Calculated properties

Q: What does r²SCAN give for RhAgGeS4 [Imma]?
A: The dNN(Rh–S) is 2.37 Å, the dNN(Ge–S) is 2.39 Å and the dNN(Ag–S) is 2.45 Å.

Q: What does r2SCAN+rVV10 give for C8H18I4Si2 [P-1]?
A: The dNN(C–H) is 1.09 Å, the C–C nearest-neighbor distance is 1.53 Å, the dNN(Si–C) is 1.91 Å and the dNN(Si–I) is 2.47 Å.

Q: What does r2SCAN+U give for Ag2VO8P2 [P21/c]?
A: The dNN(P–O) is 1.52 Å, the dNN(V–O) is 1.64 Å and the dNN(Ag–O) is 2.28 Å.

Task: estimate the r²SCAN result for SnZnMn4C2 [P-6m2].
Answer: dNN(Mn–C) 2.00 Å, dNN(Mn–Zn) 2.71 Å and dNN(Mn–Sn) 2.90 Å

Q: What does r²SCAN give for Sr(IO3)2·H2O [C2/c]?
A: The dNN(H–O) is 0.97 Å, the dNN(I–O) is 1.79 Å and the dNN(Sr–O) is 2.52 Å.

Q: What does r2SCAN+U give for MnCuO3F [Imma]?
A: The dNN(Cu–O) is 1.84 Å and the dNN(Mn–F) is 1.84 Å.

Q: What does r2SCAN+rVV10 give for C10H12Br4CoN2 [P-1]?
A: The dNN(N–H) is 1.03 Å, the dNN(H–C) is 1.08 Å and the dNN(Co–Br) is 2.39 Å.

Q: What does r2SCAN+rVV10 give for ordered SnSe1.5S0.5 [Pm]?
A: The dNN(Sn–S) is 2.60 Å and the dNN(Sn–Se) is 2.69 Å.

Task: estimate the r2SCAN+rVV10 result for CdBaRb2Sb2 [Pmc21].
Answer: dNN(Cd–Sb) 3.00 Å, dNN(Ba–Sb) 3.47 Å and dNN(Rb–Sb) 3.48 Å

Q: What does r²SCAN give for Pt2RhNb [P4/mmm]?
A: The dNN(Nb–Rh) is 2.76 Å and the Pt–Pt nearest-neighbor distance is 2.76 Å.

Q: What does r2SCAN+U+rVV10 give for MoTlHCl6 [P1]?
A: The dNN(H–Cl) is 1.42 Å, the dNN(Mo–Cl) is 2.34 Å and the dNN(Tl–Cl) is 3.21 Å.

Q: What does r²SCAN give for cubic rubidium hexafluorogermanate?
A: The dNN(Ge–F) is 1.81 Å and the dNN(Rb–F) is 3.03 Å.

Q: What does r²SCAN give for type-I clathrate Au3Ba4Si20?
A: The Si–Si nearest-neighbor distance is 2.40 Å, the dNN(Au–Si) is 2.47 Å and the dNN(Ba–Si) is 3.33 Å.

Q: What does r2SCAN+U give for CoCuSrF6 [C2]?
A: The dNN(Cu–F) is 1.92 Å, the dNN(Co–F) is 1.99 Å and the dNN(Sr–F) is 2.41 Å.

Q: What does r²SCAN give for AlAgP2O7 [P21/c]?
A: The dNN(P–O) is 1.50 Å, the dNN(Al–O) is 1.86 Å and the dNN(Ag–O) is 2.38 Å.

Q: What does r2SCAN+rVV10 give for AmGaBa2Se5 [P-1]?
A: The dNN(Ga–Se) is 2.35 Å, the dNN(Am–Se) is 2.87 Å and the dNN(Ba–Se) is 3.24 Å.